Simulation summary

intermetallic Mg2HfV in No. 129 | r2SCAN | unit cell volume 969.6 Å³ | number of formula units Z 12
TiAlNb2O8 in C222 | PBEsol (remark: doubtful: it relaxed to a cell whose proportions differ from the given one's by over 8%) | cell volume V 282.6 Å³ | number of atoms in the cell 24 | volume per atom 11.77 Å³
Mg2TeS in No. 8 | r2SCAN+D3(BJ) | unit cell volume (8 atoms) 216.8 Å³ | volume per atom 27.11 Å³
La2YO3 (lanthanum yttrium oxide) in No. 164 | TM | unit cell volume (Z = 1) 94.98 Å³ | volume per atom 15.83 Å³
zinc hexathiohypodiphosphate in No. 148 | optB86b-vdW | unit cell volume (hexagonal axes, Z = 3) 591.6 Å³
Zn2GaO2N in Cmc21 | B3LYP | unit-cell volume (Z = 4) 290.9 Å³ | volume per atom 12.12 Å³
Cu3OCl2 in No. 15 | r2SCAN+U | volume of the unit cell (Z = 4) 376.6 Å³
SnZnSe2 (tin zinc selenide) in No. 160 | PBE+D3(BJ) | volume of the unit cell (hexagonal axes, Z = 3) 320.2 Å³
Rh3PbB2 (rhodium lead boride) in No. 191 | r2SCAN+rVV10 | conventional cell volume 79.92 Å³ | number of atoms in the cell 6
Rb2PaTaSe6 (rubidium protactinium tantalum selenide) in No. 186 | PBEsol | unit-cell volume (Z = 2) 609.6 Å³
TiNb3O6 (titanium niobium oxide) in No. 148 | r2SCAN | unit-cell volume (hexagonal axes, Z = 6) 784.2 Å³
intermetallic Zr2Co in No. 140 | HISS | unit cell volume 220.0 Å³ | number of formula units Z 4 | volume per atom 18.33 Å³
GaInO3 in Cm | AM05 (remark: doubtful: this method may have relaxed the cell to another structure than the given one) | cell volume (20 atoms) 241.3 Å³ | volume per atom 12.07 Å³
PbTiS3 (lead titanium sulfide) in No. 221 | PBEsol | unit cell volume (5 atoms) 103.9 Å³ | volume per atom 20.78 Å³
MgCaO2 (magnesium calcium oxide) in No. 31 | MACE-MPA-0 (machine-learned potential) | cell volume V 112.1 Å³ | number of atoms in the cell 8 | volume per atom 14.01 Å³
Cu2SSe in No. 156 | rev-vdW-DF2 | unit cell volume (12 atoms) 221.0 Å³